Calculated properties

According to DFT-r2SCAN, YScHf [Cmcm] has an interband ε<sub>2</sub> at 3 eV of 12 and an interband ε<sub>2</sub> at 5 eV of 5.3.
At the DFT-r2SCAN level, L12 MnPd3 [Pm-3m] shows an interband ε<sub>2</sub> at 0.5 eV of 110, an interband ε<sub>2</sub> at 0.75 eV of 68, an interband ε<sub>2</sub> at 1 eV of 40, an interband ε<sub>2</sub> at 1.25 eV of 28, an interband ε<sub>2</sub> at 1.5 eV of 26 and an interband ε<sub>2</sub> at 2 eV of 20.
At the DFT-r2SCAN level, orthorhombic Au3 Ca1 [Pmmn, orthorhombic] shows an interband ε<sub>2</sub> at 3 eV of 5.7 and an interband ε<sub>2</sub> at 5 eV of 5.3.
At the DFT-r2SCAN level, tetragonal Al2 Pt1 V1 [P4/mmm, tetragonal] shows an interband ε<sub>2</sub> at 0.5 eV of 17, an interband ε<sub>2</sub> at 0.75 eV of 23, an interband ε<sub>2</sub> at 1 eV of 32, an interband ε<sub>2</sub> at 1.25 eV of 31, an interband ε<sub>2</sub> at 1.5 eV of 23 and an interband ε<sub>2</sub> at 2 eV of 13.
According to DFT-r2SCAN, orthorhombic Ge1 Ir1 Pr1 [Pnma, orthorhombic] has an interband ε<sub>2</sub> at 0.5 eV of 32, an interband ε<sub>2</sub> at 0.75 eV of 35, an interband ε<sub>2</sub> at 1 eV of 27, an interband ε<sub>2</sub> at 1.25 eV of 29, an interband ε<sub>2</sub> at 1.5 eV of 23 and an interband ε<sub>2</sub> at 2 eV of 14.
According to DFT-r2SCAN, hexagonal Hf1 P4 Ru6 [P-6m2, hexagonal] has an interband ε<sub>2</sub> at 0.5 eV of 24, an interband ε<sub>2</sub> at 0.75 eV of 27, an interband ε<sub>2</sub> at 1 eV of 32, an interband ε<sub>2</sub> at 1.25 eV of 26, an interband ε<sub>2</sub> at 1.5 eV of 26 and an interband ε<sub>2</sub> at 2 eV of 26.
At the DFT-r2SCAN level, Y8CP3Se3 [R-3m] shows an interband ε<sub>2</sub> at 0.5 eV of 29, an interband ε<sub>2</sub> at 0.75 eV of 9.0, an interband ε<sub>2</sub> at 1 eV of 4.0, an interband ε<sub>2</sub> at 1.25 eV of 5.0, an interband ε<sub>2</sub> at 1.5 eV of 4.8 and an interband ε<sub>2</sub> at 2 eV of 3.4.
According to r2SCAN+rVV10, Y4BiSe2 [Cmcm] has an interband ε<sub>2</sub> at 3 eV of 8.0 and an interband ε<sub>2</sub> at 5 eV of 6.9.
According to DFT-r2SCAN, tetragonal Ca1 Pd2 Sb1 Sn1 [P4/nmm, tetragonal] has an interband ε<sub>2</sub> at 3 eV of 5.6 and an interband ε<sub>2</sub> at 5 eV of 6.3.
At the DFT-r2SCAN level, tetragonal Au3 Pd4 Zn1 [I4/mmm, tetragonal] shows an interband ε<sub>2</sub> at 0.5 eV of 75, an interband ε<sub>2</sub> at 0.75 eV of 47, an interband ε<sub>2</sub> at 1 eV of 28, an interband ε<sub>2</sub> at 1.25 eV of 25, an interband ε<sub>2</sub> at 1.5 eV of 23 and an interband ε<sub>2</sub> at 2 eV of 17.
According to r2SCAN+rVV10, tetragonal Ca1 In1 Te2 [P4/mmm, tetragonal] has an interband ε<sub>2</sub> at 3 eV of 6.2 and an interband ε<sub>2</sub> at 5 eV of 9.7.
At the DFT-r2SCAN level, Hf2NbZn [P4/mmm] shows an interband ε<sub>2</sub> at 3 eV of 19 and an interband ε<sub>2</sub> at 5 eV of 11.
According to DFT-r2SCAN, rhombohedral Nb2 Ni1 V3 [R-3m, rhombohedral] has an interband ε<sub>2</sub> at 0.5 eV of 103, an interband ε<sub>2</sub> at 0.75 eV of 57, an interband ε<sub>2</sub> at 1 eV of 40, an interband ε<sub>2</sub> at 1.25 eV of 42, an interband ε<sub>2</sub> at 1.5 eV of 38 and an interband ε<sub>2</sub> at 2 eV of 34.
According to DFT-r2SCAN, cubic Gd1 Ir1 O6 Rb2 [Fm-3m, cubic] has an interband ε<sub>2</sub> at 3 eV of 1.2 and an interband ε<sub>2</sub> at 5 eV of 0.25.
At the DFT-r2SCAN level, rhombohedral Rh9 Ti2 W1 [R3m, rhombohedral] shows an interband ε<sub>2</sub> at 3 eV of 35 and an interband ε<sub>2</sub> at 5 eV of 8.1.
At the DFT-r2SCAN level, orthorhombic Sn1 Ti1 [Pnma, orthorhombic] shows an interband ε<sub>2</sub> at 0.5 eV of 72, an interband ε<sub>2</sub> at 0.75 eV of 42, an interband ε<sub>2</sub> at 1 eV of 30, an interband ε<sub>2</sub> at 1.25 eV of 27, an interband ε<sub>2</sub> at 1.5 eV of 24 and an interband ε<sub>2</sub> at 2 eV of 14.